First-principles data

crystal, symmetry, system, theory, remark, result
MnTi(BO3)2, #148, -, r2SCAN+U, -, "Pugh's ratio B/G 1.98; speed of sound (longitudinal) 8.24 km s⁻¹; speed of sound (transverse waves) 4.53 km s⁻¹; mean sound velocity vm 5.05 km s⁻¹; ΘD 708 K; κph,min 2.1 W m-1 K-1"
Mn3(PO4)2, #14, -, r2SCAN+U, -, splitting between the top valence band and the next same-spin band 0.13 eV
Pb2ZrTiO6(110) (I4mm) [perovskite (100)] covered by Cu(100) (Fm-3m), -, -, r2SCAN+rVV10, -, minimum interfacial distance 2.06 Å; potential step due to the interface dipole 1.58 eV
SnTiSSe3, P3m1, -, rVV10, -, lowest optical-branch frequency at the BZ center (negative for an imaginary mode) 24.98 1/cm
PdAu2F6, P-1, -, r2SCAN+rVV10, -, elastic constant C44 22.4 GPa; elastic constant C55 30.6 GPa; elastic constant C66 35.8 GPa; elastic constant C14 -0.8 GPa; elastic constant C15 -18.6 GPa; elastic constant C16 1.6 GPa
NiVF4, Cmmm, -, r2SCAN+U, -, crystal density 4.36 g/cm3; energy relative to competing phases 53 meV atom⁻¹
zinc-blende ZnTe, -, hydrogen-nitrogen pair (H_{i}–N_{Te}), DFT-HSE06, -, E_bind for (N_{Te}–H_{i})⁰ from N_{Te}⁻¹ + H_{i}⁺¹ (energy released on pairing) 2.30 eV
PN2Cl5, #1, -, rev-vdW-DF2, -, theoretical Eg^dir 2.655 eV
BaWN3, P1, -, r2SCAN shifted to the HSE06 gap, -, refractive index at 589 nm in a direction 28° from the b axis 2.41; refractive index at 589 nm in a direction 20° from the a axis 2.60; index of refraction at 589 nm for light polarized 21° from the c-axis 3.57
Cu3Ga2, #12, -, PET-OMAD-S (machine-learned potential), -, bulk modulus K 114 GPa
HfZr2Ti3Nb3Pd3, #35, -, DFT-HSE06, -, electronic DOS in a window of about ±0.4 eV centered on the Fermi energy 0.719 states/eV per atom; mixing enthalpy with respect to P4mm HfTiNbPd and P4mm ZrTiNbPd 0.048 meV atom⁻¹
ZnInPS(11-20) slab, #160, d_slab = 8.0 Å, HISS, -, surface electron affinity 3.5 eV
NbHSeS, R3m, -, r2SCAN+rVV10, -, conduction-band effective mass 0.70 m_0
V2Rh9Cu, #123, -, DFT-r2SCAN, -, V 3d partial density of states at the Fermi level per eV per V atom 0.79; Rh 4d partial density of states at the Fermi level per eV per Rh atom 0.76; Cu 3d partial density of states at the Fermi level per eV per Cu atom 0.34
MgTaOsAl, #216, -, r2SCAN + spin-orbit coupling, -, band gap Eg including spin-orbit coupling (r2SCAN) 0.62 eV
Cr3AlB4, Pmmm, -, DFT-r2SCAN, -, absorptive part of the interband relative permittivity at 0.5 eV 68; absorptive part of the interband relative permittivity at 0.75 eV 62; absorptive part of the interband relative permittivity at 1 eV 35; absorptive part of the interband relative permittivity at 1.25 eV 29; absorptive part of the interband relative permittivity at 1.5 eV 27; absorptive part of the interband relative permittivity at 2 eV 19
CdTiSi2O7, #5, -, M08-SO, -, theoretical band gap 8.0 eV
Y3Pt7Ag2, #166, -, DFT-r2SCAN, -, reflectance at 450 nm 63 %; reflectance at 550 nm 61 %; reflectance at 633 nm 58 %; reflectance at 650 nm 58 %
In7AsSb6, #119, -, r2SCAN+SOC, doubtful: it includes the strain energy of another functional's geometry, formation enthalpy -0.3 eV atom⁻¹
Ba8AgO2, C2/c, -, r2SCAN+rVV10, -, elastic constant C44 4.5 GPa; elastic constant C55 5.1 GPa; elastic constant C66 4.7 GPa; elastic constant C15 0.3 GPa; elastic constant C25 -0.3 GPa; elastic constant C35 2.1 GPa
MnFeAlS4, #91, -, DFT-r2SCAN, -, E above hull 35 meV atom⁻¹; cohesive energy Ec 4.27 eV atom⁻¹; crystal density 3.41 g/cm3
RhTi2S4, #12, -, DFT-r2SCAN, -, NN Rh–S separation 2.41 Å; NN Ti–S separation 2.41 Å
C16H16N2O4Se, C2/c, -, r2SCAN+rVV10, -, electron effective mass for density of states calculations 12 m_0; electron effective density of states (Nc) at room temperature 1e+21 cm⁻³; spacing of the two lowest CBs 0.00 eV; effective mass of holes 7.0 m_0; DOS effective mass m*_DOS (holes) 9.2 m_0; valence band effective density of states Nv at room temperature 7e+20 cm⁻³
Ba2CuZnMn2F14, #15, -, r2SCAN+U, -, E above hull 23 meV atom⁻¹; crystal density 4.94 g/cm3